DFT results

With r2SCAN+rVV10, we obtain for Ag16Sn7WTe8S16 (Fmm2) a volume of the unit cell (Z = 4) of 5090 Å³. With PET-OMAD-S (machine-learned potential), we obtain for NiSi (Pmmn) a conventional cell volume of 45.25 Å³, a number of atoms in the cell of 4 and a volume per atom of 11.31 Å³.